Calculated properties

With r²SCAN+rVV10, we obtain for YAuS$_{2}$ (R-3m) a heat of formation of -1.46 eV/atom.